RbPbCl3 (rubidium lead chloride) [R-3, No. 148] (ε_biax = +1.6% in the (11-20) plane) was studied in r2SCAN, where its E(ε) − E(0) equals 0.574 meV per atom and its average in-plane stress (tensile positive) equals 0.199 GPa.
Within PET-OMat-S (machine-learned potential), In3Se2S2 [C2/m, No. 12] (-4.5% biaxial (001) strain at constant perpendicular cell length) is found to have an E(ε) − E(0) of 35.25 meV per atom and an average in-plane stress (tensile positive) of -5.780 GPa.
BiBa4AsO8 [Cmmm, No. 65] (uniaxially strained by -0.75% along [100]) was studied in MACE-MPA-0 (machine-learned potential), where its E(ε) − E(0) equals 0.306 meV per atom and its applied uniaxial stress (σ > 0 for tension) equals -0.763 GPa.
Sc2Sr3O5S [P4/mmm, No. 123] (ε_biax = +2.25% in the (001) plane) was studied in PBEsol, where its E(ε) − E(0) equals 11.46 meV per atom and its average in-plane stress (tensile positive) equals 5.027 GPa.
Ca2Ta2O7 [Fd-3m] (-3% uniaxial strain along [111]) was studied in PBEsol, where its E(ε) − E(0) equals 9.954 meV per atom and its applied uniaxial stress (σ > 0 for tension) equals -8.259 GPa.
Within GFN1-xTB (tight binding), gray tin (Sn) (+4.5% biaxial (001) strain at constant perpendicular cell length) is found to have an E(ε) − E(0) of 50.53 meV per atom and an average in-plane stress (tensile positive) of 4.758 GPa.
ordered Hg0.75Zn0.25Te [Pm, No. 6] (uniaxially strained by -2.4% along [100]) was studied in PET-MAD-S 1.6+D3(BJ) (machine-learned potential), where its E(ε) − E(0) equals 3.830 meV per atom and its applied uniaxial stress (σ > 0 for tension) equals -1.543 GPa.
Within r2SCAN, PbCdSnS3 (lead cadmium tin sulfide) [P3m1, No. 156] (ε_biax = -1.5% in the (0001) plane) is found to have an E(ε) − E(0) of 3.377 meV per atom and an average in-plane stress (tensile positive) of -1.520 GPa.
Within PBEsol, MgHg2S3 (magnesium mercury sulfide) [Cc, No. 9] (uniaxially strained by +2.4% along [010]) is found to have an E(ε) − E(0) of 1.998 meV per atom and an applied uniaxial stress (σ > 0 for tension) of 1.120 GPa.
ZnHgSSe [R3m, No. 160] (ε_biax = +3% in the (0001) plane) was studied in r2SCAN, where its E(ε) − E(0) equals 11.00 meV per atom and its average in-plane stress (tensile positive) equals 2.568 GPa.
Zn3SnHg2S6 (zinc tin mercury sulfide) [P1, No. 1] (ε = -3.6% along [100], all other strain components zero) was studied in PET-OMAD-S (machine-learned potential), where its E(ε) − E(0) equals 8.372 meV per atom and its applied uniaxial stress (σ > 0 for tension) equals -3.252 GPa.
Sc3CoRh2Pt6 intermetallic [C2/m, No. 12] (-3.6% biaxial (001) strain at constant perpendicular cell length) was studied in r2SCAN (remark: doubtful), where its E(ε) − E(0) equals 68.73 meV per atom.
WSe3O12 [C2, No. 5] (uniaxially strained by -2% along [001]) was studied in PBEsol, where its E(ε) − E(0) equals 2.944 meV per atom and its applied uniaxial stress (σ > 0 for tension) equals -4.519 GPa.
GaAl3BAs5 [R3m] (-1.5% biaxial strain in the (0001) plane) was studied in r2SCAN, where its E(ε) − E(0) equals 5.331 meV per atom and its average in-plane stress (tensile positive) equals -2.760 GPa.
wurtzite CdS [P63mc, No. 186] (ε_biax = +1.5% in the (0001) plane) was studied in r2SCAN, where its E(ε) − E(0) equals 2.927 meV per atom and its average in-plane stress (tensile positive) equals 1.367 GPa.
Within PET-OMat-S (machine-learned potential), Ni2Ge [P63/mmc] (-1% biaxial strain in the (11-20) plane) is found to have an E(ε) − E(0) of 1.626 meV per atom and an average in-plane stress (tensile positive) of -2.279 GPa.
zinc blende MgSe (ε_biax = -0.8% in the (001) plane) was studied in SOGGA11 (remark: doubtful: the cells may be in different spin or electronic states, so their differences needn't come from the stated change), where its E(ε) − E(0) equals 0.543 meV per atom and its average in-plane stress (tensile positive) equals -0.342 GPa.
InGa3PAs3 [R3m] (+2% uniaxial strain along [1-100]) was studied in CHGNet 0.3.0 (machine-learned potential), where its E(ε) − E(0) equals 0.875 meV per atom and its applied uniaxial stress (σ > 0 for tension) equals 0.511 GPa.
Na2Li2CaP2 (sodium lithium calcium phosphide) [R-3m, No. 166] (uniaxially strained by -1.6% along [1-100]) was studied in PET-OMAD-S+D3(BJ) (machine-learned potential), where its E(ε) − E(0) equals 1.337 meV per atom and its applied uniaxial stress (σ > 0 for tension) equals -1.521 GPa.
In2GaAlP4 (indium gallium aluminum phosphide) [Cm, No. 8] (ε_biax = -2.4% in the (100) plane) was studied in PET-OMat-S (machine-learned potential), where its E(ε) − E(0) equals 13.11 meV per atom and its average in-plane stress (tensile positive) equals -3.812 GPa.
K2Li2TiSe4 (potassium lithium titanium selenide) [C222, No. 21] (+1.5% [100]/[001] shear strain) was studied in CHGNet 0.3.0+D3(BJ) (machine-learned potential), where its E(ε) − E(0) equals 0.096 meV per atom and its shearing stress (τ) equals 0.080 GPa.
Hg4Cd2Se3S3 [P1, No. 1] (ε_biax = +1% in the (010) plane) was studied in Stillinger-Weber (force field), where its E(ε) − E(0) equals 1.656 meV per atom and its average in-plane stress (tensile positive) equals 1.004 GPa.
KNaTl2Cl8 (potassium sodium thallium chloride) [I-4, No. 82] (uniaxially strained by -1% along [100]) was studied in r2SCAN, where its E(ε) − E(0) equals 0.235 meV per atom and its applied uniaxial stress (σ > 0 for tension) equals -0.199 GPa.
Within PET-MAD-S 1.6 (machine-learned potential), zeta′-SnAu5 (ε_biax = -4.5% in the (11-20) plane) is found to have an E(ε) − E(0) of 17.82 meV per atom and an average in-plane stress (tensile positive) of -3.108 GPa.